Computed values

Th4Ge3N2 (C2/m, no. 12)
functional: r2SCAN
cell volume per atom: 24.1 Å3/atom

BiMnO3 (C2/c)
functional: r2SCAN+U
K/μ: 1.80
longitudinal wave velocity: 4.70 km/s
transverse acoustic velocity: 2.66 km/s
mean acoustic wave velocity: 2.95 km/s
ΘD: 379 K
minimal lattice thermal conductivity (k_min): 1.0 W/m·K